- rhombohedral AlIn4P2Sb3 in R3m: PET-OMAD-S+D3(BJ) (machine-learned potential) volume of the conventional unit cell (hexagonal axes) 856.7 Å³, number of formula units Z 3
- cubic AlNb6P in Pm-3: PBEsol volume of the conventional unit cell (8 atoms) 130.3 Å³